Simulation summary

DFT (LDA) gives MgLaLuSiO6 [R3] a computed VBM–CBM gap of 4.86 eV.
DFT-HSE06 gives Sc6SeS3 [P2_1/m] a computed VBM–CBM gap of 0.00 eV.
DFT-r2SCAN gives Sr2PtSn6 [P-3m1] a computed VBM–CBM gap of 0.00 eV.
DFT-HSE06 gives K4VCl6 [P4/mnc] a computed VBM–CBM gap of 4.32 eV.
GW (G₀W₀@r2SCAN) predicts that Pb2Nb2O7 [C2/m] (in the Sn2Nb2O7 lattice) (remark: doubtful: the step to a band edge, which was taken from another method's bands, may not hold here) has a computed VBM–CBM gap of 4.11 eV.
DFT-HSE06 gives K2TcI6 (potassium hexaiodotechnetate) [P2_1/c] a computed VBM–CBM gap of 2.03 eV.
DFT-HSE06 gives BaEuCu2P2 [P-3m1] a computed VBM–CBM gap of 0.00 eV.
DFT-r2SCAN predicts that Ba2PdAg [P2_1/m] has a computed VBM–CBM gap of 0.00 eV.
optPBE-vdW gives MgV2I6 [C2/m] a computed VBM–CBM gap of 1.18 eV.
TASK predicts that BaPbMgO2Br2 [Cm] has a computed VBM–CBM gap of 4.20 eV.
DFT-HSE06 predicts that NaY(SO4)2 [P21/m] has a computed VBM–CBM gap of 7.40 eV.
r2SCAN+U predicts that Ba2LaMoO6 [C2/m] has a computed VBM–CBM gap of 1.10 eV.
DFT-HSE06 predicts that NiZnGe [I4/mmm] has a computed VBM–CBM gap of 0.00 eV.
HSE06+D3(BJ) predicts that a two-dimensional crystal of ErSeI [Pmmn] (2 ML) (remark: not the ground state) has a computed VBM–CBM gap of 2.97 eV.
N12 predicts that Ga5PBi3Sb [R3m] has a computed VBM–CBM gap of 0.00 eV.
DFT-PBEsol predicts that Y2NiPdGa [Imm2] has a computed VBM–CBM gap of 0.00 eV.